At the r²SCAN level, Nb9Mn4Ge in I4/mcm shows a Nb 4d projected DOS at the Fermi level (states/eV per Nb atom) of 0.72, a Mn 3d projected DOS at the Fermi level (states/eV per Mn atom) of 0.54, a Ge 4s projected DOS at the Fermi level (states/eV per Ge atom) of 0.012 and a Ge 4p projected DOS at the Fermi level (states/eV per Ge atom) of 0.091. According to r²SCAN, cubic MgPdTe in F-43m, #216 has a N(EF) of 0.032 per eV per atom. At the r²SCAN level, Lu5Si3O in I4/mcm (remark: metallic, and in good metals electrons carry most of the heat) shows a K/μ of 1.48, a speed of longitudinal sound waves of 4.17 km s⁻¹, a transverse sound velocity of 2.49 km s⁻¹, a Debye velocity of 2.76 km s⁻¹, a Debye temperature θD of 301 K and a glass limit of κ_lat of 0.68 W/m-K. According to r²SCAN, the (114) surface of TaCo2B2 in I4/mmm (no spin) has a surface energy γ of 3.29 J/m2. According to r²SCAN, hexagonal La5Al5Sn in P-6m2, #187 has a bare plasma frequency ωpl of 2.12 eV, an RMS Fermi velocity of 2.43 ×10⁵ m/s, a ρ·λ of 29.7 ×10⁻¹⁶ Ω m², a lowest plasma frequency ωp of 1.95 eV, a ħω_p (max) of 2.20 eV and a figure of merit ρλ along the optimal transport axis of 28.8 ×10⁻¹⁶ Ω m². According to r²SCAN, LaSc2Se4 in Cmcm has a La 5d projected DOS at the Fermi level (states/eV per La atom) of 0.30, a La 4f projected DOS at the Fermi level (states/eV per La atom) of 0.20, a Sc 3d projected DOS at the Fermi level (states/eV per Sc atom) of 0.92 and a Se 4p projected DOS at the Fermi level (states/eV per Se atom) of 0.042. At the r2SCAN+rVV10 with HSE06 band edges level, BaZnO2(01-12) on ZnGeAs2(101) shows a barrier height for holes going from BaZnO2 to ZnGeAs2 of -3.11 eV and a barrier height for electrons going from ZnGeAs2 to BaZnO2 of -0.15 eV. According to TM, tetragonal Li3NbO4 in I4/mmm, #139 (biaxial ε∥ = +0.75%, (110) plane) has a strain energy of 0.596 meV per atom and a mean in-plane stress σ∥ (positive = tensile) of 1.971 GPa. At the GGA-PBEsol level, rhombohedral BaCrF6 in R-3m, #166 (biaxial ε∥ = +0.5%, (0001) plane) shows a lowest Γ-point phonon frequency excluding acoustic modes (imaginary reported as negative) of 25.18 cm⁻¹. At the HSE12s level, tetragonal Ta4MoWFe2 in P4/mmm, #123 ((1+1) SL) shows a density of electronic states g(E) within roughly 0.4 eV on either side of the Fermi level of 0.644 states/eV per atom, a spin polarization near the Fermi level of 5.60 % and a maximum site-projected spin moment of 2.903 μ_B. At the r2SCAN+rVV10 level, PbBi2Te2Se2 in R-3m shows a quadrupole asymmetry parameter for tellurium of 0.00, a principal component of the electric field gradient at the selenium site of 2.10 ×10²¹ V/m² and a quadrupole asymmetry parameter for selenium of 0.00. At the r2SCAN+rVV10 level, triclinic HgIn2TeS3 in P1, #1 shows an average Bader volume of Hg of 26.2 Å³, an average Bader volume of In of 20.3 Å³, an average Bader volume of Te of 38.1 Å³ and an average Bader volume of S of 30.4 Å³.